{"formula": "CdZn2S3", "sg": "Cc, monoclinic", "xc": "r2SCANh, of the electrons alone, at long wavelengths", "double refraction": 0.012, "refractive index n": 2.284}
{"formula": "melilite-type Na2LiBe2F7", "xc": "r2SCAN, of the electrons alone, at long wavelengths", "double refraction": 0.003, "refractive index n": 1.334}